DFT results

Formula & Symmetry & Case & Theory & Remark & Average electron effective mass [m₀] \\
\hline
delafossite AgAlO2 & R-3m & +1.5% uniaxial strain along [11-20] & DFT (r2SCAN) & - & 0.52 \\
monoclinic C$_5$H$_{12}$N$_2$S & #14 & at 2 GPa & HSEsol & doubtful: the result may have an error that comes from the set-up or the analysis & 3.67 \\
orthorhombic Ba$_2$In$_5$As$_5$ & #62 & - & r2SCAN+rVV10 & - & 0.30 \\
monoclinic K$_2$NpCl$_6$ & #12 & - & r2SCAN+rVV10 & - & 11.00 \\
monoclinic Cs$_3$Y$_2$PuSe$_6$ & #12 & - & r2SCAN+rVV10 & - & 16.00 \\
orthorhombic CdZn$_3$Se$_3$Te & #44 & - & DFT (PBEsol) & - & 0.07 \\
LiVI4 & P-1 & - & r2SCAN+U+rVV10 & - & 3.90 \\
rhombohedral MgAgBr$_3$ & #148 & - & DFT (PBEsol) & - & 0.29 \\
Rb3K2AuP2 & R-3m & - & r2SCAN+rVV10 & - & 0.28 \\
monoclinic RaIrCl$_6$ & #15 & - & r2SCAN+rVV10 & - & 22.00 \\
C5H9O4PS & Pna21 & - & r2SCAN+rVV10 & - & 3.20 \\
rhombohedral K$_3$SbTe$_3$ & #160 & - & DFT (r2SCAN) & - & 0.64 \\
triclinic C$_{10}$H$_{16}$N$_4$O$_8$P$_2$ & #2 & - & r2SCAN+rVV10 & - & 20.00 \\
hexagonal MgPbZnSe$_3$ & #186 & at 6 GPa & DFT (PBEsol) & - & 0.48 \\
tetragonal BaEuH$_2$Br$_2$ & #99 & - & DFT (r2SCAN) & - & 0.55 \\
tetragonal LiTlI$_4$ & #82 & - & r2SCAN+rVV10 & - & 0.87 \\